{"formula": "BeCN2", "sg": "I-4m2, tetragonal", "case": "N_i", "xc": "DFT-HSE06", "transition level ε(+1/0) measured from the VBM [eV]": 1.21, "transition level ε(+1/0) measured down from the CBM [eV]": 3.80, "transition level ε(0/-1) measured from the VBM [eV]": 2.17, "transition level ε(0/-1) measured down from the CBM [eV]": 2.83, "transition level ε(-1/-2) measured from the VBM [eV]": 2.44, "transition level ε(-1/-2) measured down from the CBM [eV]": 2.57}
{"formula": "Mn3Si2Te6", "sg": "P-31c, trigonal", "xc": "r2SCAN+rVV10 shifted to the HSE06 gap", "calculated absorption onset energy minus bandgap [eV]": 0.88, "optical absorption edge at 10 μm⁻¹ (direct transitions only) [eV]": 2.26, "coefficient of direct absorption for 589 nm light [per μm]": 2.2, "ideal solar conversion efficiency of a 0.5 micron thick PV cell without phonon-assisted absorption [%]": 13.2}
{"formula": "yttrium platinum germanide YPtGe2", "sg": "Immm, orthorhombic", "case": "conduction electrons", "xc": "r2SCAN+SOC", "remark": "The undoped crystal's own electrons and holes change the coefficient by 10 μV/K or more up to 10²¹ per cm³ at 300 K, up to 10²¹ at 600 K and up to 10²¹ at 900 K, and the second set's often at heavier doping and lower temperature too. Those values, of which some even have their sign reversed, hang on the overlap, and on giving electrons and holes the same relaxation time. HSE06 gives these bands no gap", "S (600 K, doping 1e+18 cm⁻³) [μV K⁻¹]": 5, "S (600 K, doping 1e+19 cm⁻³) [μV K⁻¹]": 5, "S (600 K, doping 1e+20 cm⁻³) [μV K⁻¹]": 5, "S (600 K, doping 1e+21 cm⁻³) [μV K⁻¹]": 2}
{"formula": "Pb3GeO5", "sg": "P2_1, monoclinic", "case": "conduction electrons", "xc": "r2SCAN+SOC", "S (600 K, doping 1e+18 cm⁻³) [μV K⁻¹]": -580, "S (600 K, doping 1e+19 cm⁻³) [μV K⁻¹]": -383, "S (600 K, doping 1e+20 cm⁻³) [μV K⁻¹]": -195, "S (600 K, doping 1e+21 cm⁻³) [μV K⁻¹]": -71}
{"formula": "ZnCu2SiTe3S", "sg": "Cm, monoclinic", "case": "Cr_Si", "xc": "r2SCAN, against HSE06's band edges", "acceptor CTL w.r.t. VBM [eV]": 0.59, "depth of the defect's deepest level from the nearer band edge [eV]": 0.52, "defect-related photoluminescence (PL) peak energy [eV]": 0.49, "classical capture barrier [eV]": 0.64}
{"formula": "Hf-Ti-Mo compound Hf4TiMo", "sg": "Amm2, orthorhombic", "xc": "optB88-vdW", "density of states N(E) averaged over approximately E_F ± 0.2 eV [states/eV per atom]": 1.201}
{"formula": "SnHgAg2SeS3", "sg": "Pc, monoclinic", "xc": "DFT-HSE06", "calculated direct band gap [eV]": 1.07, "calculated band gap including spin-orbit coupling [eV]": 1.05, "theoretical density [g/cm3]": 5.71, "decomposition energy (negative if stable) [meV/atom]": 4}
{"formula": "V-W-Pt compound VWPt4", "sg": "P4/mmm, tetragonal", "xc": "DFT-r2SCAN", "remark": "The state that began with all its spins parallel has lost its moments, and lies 68 meV per spin above this order in r2SCAN, which is far less than parallel spins do in the model. So its spins don't follow the model, and none of these values can be relied on", "T_MFA [K]": 694, "θ_CW [K]": -936, "energy width of the spin-wave spectrum [meV]": 286}
{"formula": "Sb2Te2Se/PtSTe vdW heterojunction", "xc": "HSE06 with r2SCAN's spin-orbit shift", "calculated bandgap of PtSTe [eV]": 1.230, "calculated bandgap of Sb2Te2Se [eV]": 0.762}
{"formula": "Ca3SiBr2", "sg": "C2/m, monoclinic", "xc": "AFQMC on cohesion (against r2SCAN)", "AFQMC correction to the cohesive energy [eV per atom]": -0.13}
{"formula": "barium cerium indium sulfide Ba3CeInS6", "sg": "R-3c, rhombohedral", "xc": "r2SCAN+rVV10", "convex hull distance ΔE_hull [meV/atom]": 0.0, "crystal binding energy relative to isolated atoms [eV per atom]": 5.05, "theoretical density [g/cm3]": 4.78}
{"formula": "thallium neptunium tantalum oxide TlNpTaO6", "sg": "Imma, orthorhombic", "xc": "r2SCAN+U", "abs(m_spin) on Np (SOC) [μB]": 0.97}
{"formula": "zinc indium sulfide Zn2In2S5", "sg": "R3m, rhombohedral", "xc": "r2SCAN+rVV10", "convex hull distance ΔE_hull [meV/atom]": 86, "crystal binding energy relative to isolated atoms [eV per atom]": 3.45, "theoretical density [g/cm3]": 4.41}
{"formula": "AlVO(BO3)", "sg": "P21/c", "xc": "r2SCAN+DMFT at 600 K, paramagnetic", "maximum DMFT instantaneous local moment √⟨m_z²⟩ [μB]": 3.01, "largest long-lived local moment along one axis in paramagnetic DMFT [μB]": 2.94, "calculated energy gap of the paramagnetic state from dynamical mean-field theory [eV]": 3.5}
{"formula": "iron aluminum germanide Fe6AlGe", "sg": "P4/mmm, tetragonal", "xc": "r2SCAN+SOC", "MCA constant [MJ/m³]": 1.98, "magnetocrystalline anisotropy (MCA) [meV per magnetic atom]": 0.20, "magnetic anisotropy field H_K [T]": 2.7, "magnetic hardness parameter κ": 0.87, "theoretical maximum energy product [kJ/m³]": 652, "magnetization due to electron spin [T]": 1.81}
{"formula": "Mg2Sb", "sg": "C2/m", "xc": "DFT-r2SCAN", "lightness (L*)": 73, "CIELAB a* (+ red, − green)": 5, "CIE b*": -6, "CIELAB chroma": 8}